When Ge2 Ni2 U1 (I4/mmm, tetragonal) is calculated with r2SCAN, the interband ε2 (0.5 eV) is 25, the interband ε2 (0.75 eV) is 48, the interband ε2 (1 eV) is 52, the interband ε2 (1.25 eV) is 31, the interband ε2 (1.5 eV) is 17 and the interband ε2 (2 eV) is 14.

When γ-copper monobromide (F-43m, cubic) is calculated with PBEsol, with the gap widened to HSE06's, the electronic permittivity with the gap widened to HSE06's is 4.8 and the static permittivity with the gap widened to HSE06's is 7.2.

We ran r2SCAN+SOC on potassium bismuth disulfide (R-3m, rhombohedral) (remark: The undoped crystal's own electrons and holes change the coefficient by 10 μV/K or more up to 10¹⁸ per cm³ at 900 K, and the second set's often at heavier doping and lower temperature too. Those values hang on the gap, and on giving electrons and holes the same relaxation time. r2SCAN usually makes a gap too narrow. HSE06 gives these bands a gap of 1.54 eV) and found that its undoped Seebeck coefficient with scattering by density of states (900 K) is -639 μV/K.

We ran r2SCAN on Fe1 Rh1 Sn1 Ti1 (F-43m, cubic) and found that its reflectance (450 nm) is 53 %, its reflectance (550 nm) is 50 %, its reflectance (633 nm) is 45 % and its reflectance (650 nm) is 46 %.

We ran r2SCAN+rVV10 shifted to the HSE06 gap on O1 Rb1 Zn1 (Immm, orthorhombic) and found that its calculated onset above band gap is 0.00 eV, its onset of direct absorption at 10 per μm is 3.53 eV, its direct absorption at 589 nm is 4.7 per μm and its efficiency of an ideal solar cell 0.5 μm thick by direct absorption is 25.2 %.

When the H_{i} defect in S1 Se2 (C2, monoclinic) is calculated with r2SCAN+rVV10 with HSE06 band edges, the unpaired electrons (charge +1) is 0.00, the unpaired electrons (charge 0) is 1 and the unpaired electrons (charge -1) is 0.00.

We ran r2SCAN on Cu3 In4 Ni5 (P3m1, trigonal) and found that its density is 9.384 g/cm³, its mean distance to the nearest neighbour is 2.576 Å, its lattice constant a is 4.260 Å, its lattice constant c is 10.62 Å and its mean distance from the Cu site to its 14 nearest neighbours is 2.793 Å.

We ran HSE06 on ordered Al0.75In0.25O (Amm2, orthorhombic) and found that its mean distance from Al to its 4 nearest neighbours is 1.909 Å.

When SrPdWO6 (P312) is calculated with r2SCAN, the mean on site force constant (Sr) is 92 N/m, the mean on site force constant (Pd) is 582 N/m, the mean on site force constant (W) is 526 N/m and the mean on site force constant (O) is 226 N/m.

We ran r2SCAN+rVV10 on a configurationally random alloy of Mn0.15Mo0.85Te2 (P63/mmc, hexagonal) and found that its volume is 25.9 Å³ per atom.

We ran HSE06 on the Hf_{Ti} defect (12-fold site) in Cu1 Ga2 Ti6 (P-62m, hexagonal) (1 out of 18) and found that its density of states within about 0.4 eV of the Fermi level is 0.719 states/eV per atom.

We ran PBE on Ba3 Ge16 Ni4 (I4/mmm, tetragonal) and found that its largest spin moment on one atom is 0.000 μB.